Hf₂ZrPt₄Sb₄ [I4̄2m]
functional: DFT (r2SCAN)
largest longitudinal e: 0.05 C/m²
largest longitudinal d: 0.4 pC/N
largest shear d: 1.0 pC/N
size of hydrostatic d: 0.0 pC/N
largest longitudinal g: 2.7 mV m/N
largest thickness coupling k2: 0.0 %

BeSnSb₂ [I4̄2d]
functional: r2SCAN+rVV10 and r2SCAN
largest longitudinal e: 0.02 C/m²
largest longitudinal d: 0.2 pC/N
largest shear d: 0.5 pC/N
size of hydrostatic d: 0.0 pC/N
largest longitudinal g: 1.6 mV m/N
largest thickness coupling k2: 0.0 %

MgZn2WO6 [R3]
functional: DFT (r2SCAN)
largest longitudinal e: 1.68 C/m²
largest longitudinal d: 8.9 pC/N
largest shear d: 11.4 pC/N
size of hydrostatic d: 2.9 pC/N
largest longitudinal g: 26.4 mV m/N
largest thickness coupling k2: 3.4 %

Eu₄OBr₆ [P6₃mc]
functional: r2SCAN+rVV10 and HSE06
largest longitudinal e: 0.17 C/m²
largest longitudinal d: 4.6 pC/N
largest shear d: 5.3 pC/N
size of hydrostatic d: 0.9 pC/N
largest longitudinal g: 59.7 mV m/N
largest thickness coupling k2: 0.6 %

ZnIn2Te2Se2 [C2]
functional: r2SCAN+rVV10 and r2SCAN
largest longitudinal e: 0.24 C/m²
largest longitudinal d: 5.0 pC/N
largest shear d: 9.4 pC/N
size of hydrostatic d: 0.8 pC/N
largest longitudinal g: 48.5 mV m/N
largest thickness coupling k2: 0.8 %

KGa₃ [I4̄m2]
functional: DFT (r2SCAN)
largest longitudinal e: 0.09 C/m²
largest longitudinal d: 1.7 pC/N
largest shear d: 4.4 pC/N
size of hydrostatic d: 0.0 pC/N
largest longitudinal g: 6.4 mV m/N
largest thickness coupling k2: 0.0 %